Q: What does r2SCAN+rVV10 give for Mg4HgAl2Te4Se4 [I-4m2, tetragonal]?
A: The net moment is 0.00 μB/atom.

Q: What does HSE06 give for RbLi3Lu2O5 [Cmcm, orthorhombic]?
A: The net moment is 0.00 μB/atom.

Q: What does r2SCAN+U give for La4MgMo2O12 [P-1, triclinic]?
A: The net moment is 0.00 μB/atom.

Task: estimate the r2SCAN result for Zr3Mn2Al6 [Pmmn, orthorhombic].
Answer: net moment 0.00 μB/atom

Task: estimate the r2SCAN+rVV10 result for Cu2Se3O6 [P-1].
Answer: net moment 0.00 μB/atom

Q: What does r2SCAN give for Al2Hf5N3 [R-3m, rhombohedral]?
A: The net moment is 0.00 μB/atom.

Task: estimate the r2SCAN result for Cu3GaTe2I2 [P-4m2, tetragonal].
Answer: net moment 0.00 μB/atom

Q: What does r2SCANh give for ZnBe4(CN2)5 [I-4, tetragonal]?
A: The net moment is 0.00 μB/atom.

Q: What does r2SCAN give for Mg3ZnO4 [Cm, monoclinic]?
A: The net moment is 0.00 μB/atom.

Task: estimate the r2SCAN+U result for Li2CrCl4 [C2/c].
Answer: net moment 0.00 μB/atom

Task: estimate the r2SCAN result for 2H-LiNbSe2.
Answer: net moment 0.00 μB/atom

Q: What does r2SCAN give for VPSe [Immm, orthorhombic]?
A: The net moment is 0.26 μB/atom.

Q: What does r2SCAN give for Ti5Nb5Mo2 [C2/m, monoclinic]?
A: The net moment is 0.00 μB/atom.

Task: estimate the r2SCAN result for Rb2Li2RhO4 [C2/m].
Answer: net moment 0.11 μB/atom

Task: estimate the PBEsol result for AlB2-type chromium diboride.
Answer: net moment 0.22 μB/atom

Q: What does r2SCAN+rVV10 give for YPb3 [Pm-3m, cubic]?
A: The net moment is 0.00 μB/atom.